DFT results

crystal  symmetry  method  result
Ca4AgCd3  R-3m  r2SCAN  energy above the hull (EAH) 15 meV atom⁻¹; energy of cohesion 2.14 eV/atom; total DOS at the Fermi energy 0.49 per eV per atom; band-structure Sommerfeld coefficient γ_band 9.28 mJ/(mol K²); volumetric mass density 4.64 g/cm^3
LaScAu₂  P4/mmm  r2SCAN  energy above the hull (EAH) 42 meV atom⁻¹; energy of cohesion 4.54 eV/atom; total DOS at the Fermi energy 0.66 per eV per atom; band-structure Sommerfeld coefficient γ_band 6.20 mJ/(mol K²); volumetric mass density 10.64 g/cm^3; formation energy E_f calculated with spin–orbit coupling (SOC) -0.871 eV/atom
Ba₂Ag₂Au  Amm2  r2SCAN  energy above the hull (EAH) 56 meV atom⁻¹; energy of cohesion 3.08 eV/atom; total DOS at the Fermi energy 0.52 per eV per atom; band-structure Sommerfeld coefficient γ_band 6.15 mJ/(mol K²); volumetric mass density 7.34 g/cm^3; formation energy E_f calculated with spin–orbit coupling (SOC) -0.431 eV/atom
EuCd₂  Imma  r2SCAN  energy above the hull (EAH) 0.0 meV atom⁻¹; energy of cohesion 1.82 eV/atom; total DOS at the Fermi energy 0.74 per eV per atom; band-structure Sommerfeld coefficient γ_band 5.22 mJ/(mol K²); volumetric mass density 7.62 g/cm^3
CaAuInAl  C2/m  r2SCAN  energy above the hull (EAH) 31 meV atom⁻¹; energy of cohesion 3.50 eV/atom; total DOS at the Fermi energy 0.30 per eV per atom; band-structure Sommerfeld coefficient γ_band 2.84 mJ/(mol K²); volumetric mass density 7.23 g/cm^3; formation energy E_f calculated with spin–orbit coupling (SOC) -0.650 eV/atom
Hf₅In  Cmmm  r2SCAN  energy above the hull (EAH) 18 meV atom⁻¹; energy of cohesion 5.81 eV/atom; total DOS at the Fermi energy 1.10 per eV per atom; band-structure Sommerfeld coefficient γ_band 15.60 mJ/(mol K²); volumetric mass density 12.69 g/cm^3; formation energy E_f calculated with spin–orbit coupling (SOC) -0.105 eV/atom
Fe₄Zn₃  I4/mmm  r2SCAN  energy above the hull (EAH) 58 meV atom⁻¹; energy of cohesion 3.26 eV/atom; total DOS at the Fermi energy 0.55 per eV per atom; band-structure Sommerfeld coefficient γ_band 9.17 mJ/(mol K²); volumetric mass density 7.88 g/cm^3
PtAg₆Au₈  R-3  r2SCAN  energy above the hull (EAH) 64 meV atom⁻¹; energy of cohesion 3.36 eV/atom; total DOS at the Fermi energy 0.27 per eV per atom; band-structure Sommerfeld coefficient γ_band 9.8 mJ/(mol K²); volumetric mass density 15.16 g/cm^3; formation energy E_f calculated with spin–orbit coupling (SOC) -0.002 eV/atom
ordered Mg₀.₅Zn₀.₅Ag  Fm-3m  r2SCAN  energy above the hull (EAH) 4 meV atom⁻¹; energy of cohesion 2.36 eV/atom; total DOS at the Fermi energy 0.25 per eV per atom; band-structure Sommerfeld coefficient γ_band 1.20 mJ/(mol K²); volumetric mass density 7.66 g/cm^3
GeNbS₂  P6₃/mmc  r2SCAN  energy above the hull (EAH) 134 meV atom⁻¹; energy of cohesion 4.86 eV/atom; total DOS at the Fermi energy 0.29 per eV per atom; band-structure Sommerfeld coefficient γ_band 2.72 mJ/(mol K²); volumetric mass density 4.87 g/cm^3
PaAgSbN  P4/nmm  r2SCAN  energy above the hull (EAH) 0.0 meV atom⁻¹; energy of cohesion 5.23 eV/atom; total DOS at the Fermi energy 0.09 per eV per atom; band-structure Sommerfeld coefficient γ_band 0.88 mJ/(mol K²); volumetric mass density 10.07 g/cm^3; formation energy E_f calculated with spin–orbit coupling (SOC) -1.101 eV/atom
CuPd5Te8  F-43m  r²SCAN+rVV10  energy above the hull (EAH) 47 meV atom⁻¹; energy of cohesion 3.60 eV/atom; total DOS at the Fermi energy 0.60 per eV per atom; band-structure Sommerfeld coefficient γ_band 19.7 mJ/(mol K²); volumetric mass density 7.72 g/cm^3; formation energy E_f calculated with spin–orbit coupling (SOC) -0.281 eV/atom
Zr6PtSn2  P-62m  r2SCAN  energy above the hull (EAH) 0.0 meV atom⁻¹; energy of cohesion 5.81 eV/atom; total DOS at the Fermi energy 0.78 per eV per atom; band-structure Sommerfeld coefficient γ_band 16.47 mJ/(mol K²); volumetric mass density 8.16 g/cm^3; formation energy E_f calculated with spin–orbit coupling (SOC) -0.663 eV/atom
YGa2  Imma  r2SCAN  energy above the hull (EAH) 62 meV atom⁻¹; energy of cohesion 3.98 eV/atom; total DOS at the Fermi energy 0.48 per eV per atom; band-structure Sommerfeld coefficient γ_band 3.39 mJ/(mol K²); volumetric mass density 6.29 g/cm^3
HfRh₅Ga₄  P4/mmm  r2SCAN  energy above the hull (EAH) 51 meV atom⁻¹; energy of cohesion 5.27 eV/atom; total DOS at the Fermi energy 0.28 per eV per atom; band-structure Sommerfeld coefficient γ_band 6.7 mJ/(mol K²); volumetric mass density 11.35 g/cm^3; formation energy E_f calculated with spin–orbit coupling (SOC) -0.776 eV/atom
Sr₃Cu₂In₃  C2/m  r2SCAN  energy above the hull (EAH) 49 meV atom⁻¹; energy of cohesion 2.92 eV/atom; total DOS at the Fermi energy 0.48 per eV per atom; band-structure Sommerfeld coefficient γ_band 9.12 mJ/(mol K²); volumetric mass density 5.42 g/cm^3